DFT results

According to DFT (r2SCAN), Ge on Al's site next to Hf on Al's site in α-Al2O3 (R-3c) (remark: some electrons of Ge_Al–Hf_Al(-4) may be the host's own; Ge_Al–Hf_Al(-4) may not be converged; the host may rearrange around Ge_Al–Hf_Al(-4)) has a metastable transition level ε(4-/3-) measured from the VBM of 7.18 eV.

According to DFT (r2SCAN), the complex formed by a tin-for-indium substitution and an arsenic-site vacancy in CuAu-I ordered In<sub>0.5</sub>Ga<sub>0.5</sub>As (No. 115) (long-range-ordered alloy) has a metastable transition level ε(0/1+) measured from the VBM of 0.18 eV.

At the DFT (r2SCAN) level, the complex formed by a nitrogen-for-oxygen substitution and a strontium-for-hafnium substitution in monoclinic HfO<sub>2</sub> (remark: N_O–Sr_Hf(0) has rearranged away from the named sites; the host may rearrange around N_O–Sr_Hf(0)) shows a metastable transition level ε(0/1+) measured from the VBM of 0.86 eV.

At the DFT (r2SCAN) level, the complex formed by a fluorine-for-oxygen substitution and a silicon-for-yttrium substitution in bixbyite Y<sub>2</sub>O<sub>3</sub> shows a metastable transition level ε(1+/2+) measured from the VBM of 3.84 eV and a metastable transition level ε(0/1+) measured from the VBM of 3.28 eV.